Q: What does r2SCAN+U and HSE06 give for barium lanthanum tungsten oxide (Ba₂LaWO₆) (space group C2/m, no. 12)?
A: The highest polar longitudinal frequency is 709 cm-1.